First-principles data

| formula | space group | theory | result |
|---|---|---|---|
| In₂Ti₂O₇ (indium titanium oxide) | Fd3̄m, no. 227 | HSE06 | calculated smallest direct band-gap energy Eg,dir 2.28 eV; calculated band-gap energy (incl. SOC) 2.06 eV |
| BaCo₂P₂O₈ | R3̄, no. 148 | GW (G0W0@r²SCAN) | calculated smallest direct band-gap energy Eg,dir 3.20 eV; calculated band-gap energy (incl. SOC) 2.96 eV; VBM splitting between the two spin channels 1.25 eV; CBM splitting between the two spin channels 1.82 eV; QP renormalization factor Z_VBM 0.67; Z factor at the conduction band edge 0.65 |
| Al₂Cu₂Te₃Se | C2, no. 5 | HSE06 | calculated smallest direct band-gap energy Eg,dir 2.05 eV |
| C₅H₈Cl₃MnNO | P2₁/c, no. 14 | HSE06 | calculated smallest direct band-gap energy Eg,dir 3.21 eV |
| LiCaN (lithium calcium nitride) | P2₁/c, no. 14 | HSE06 | calculated smallest direct band-gap energy Eg,dir 2.61 eV |
| CuFe₅O₈ (copper iron oxide) | F4̄3m, no. 216 | HSE06 | calculated smallest direct band-gap energy Eg,dir 0.79 eV |
| Sr₅P₃H | P6₃/mcm, no. 193 | r²SCAN+rVV10 | calculated smallest direct band-gap energy Eg,dir 1.26 eV |
| AgAuF7 | Pnma | HSE06 | calculated smallest direct band-gap energy Eg,dir 2.76 eV; calculated band-gap energy (incl. SOC) 2.66 eV |
| SrSn₂P₂ (strontium tin phosphide) | R3̄m, no. 166 | HSE06 | calculated smallest direct band-gap energy Eg,dir 0.23 eV; ρ_calc 4.93 g/cc; energy relative to competing phases 0 meV per atom |
| K₃H₅P₄O₁₄ | C2/c, no. 15 | r2SCAN | calculated smallest direct band-gap energy Eg,dir 6.24 eV |
| C₁₂H₁₂N₂O₁₆Yb₂ | P1̄, no. 2 | HSE06 | calculated smallest direct band-gap energy Eg,dir 4.23 eV |
| C₂₈H₂₆O₄N₈S₁₄ | P1̄, no. 2 | HSE06+D3 | calculated smallest direct band-gap energy Eg,dir 2.32 eV; ρ_calc 1.63 g/cc; energy relative to competing phases 316 meV per atom |